Crystal	Symmetry	System	Method	E_vac − EF [eV]
(110) ZnNiRuSc surface	F-43m	4.3 Å slab	HSE06 hybrid DFT	3.35
(010) AlK6As2 surface	Ibam	-	r2SCAN meta-GGA	2.27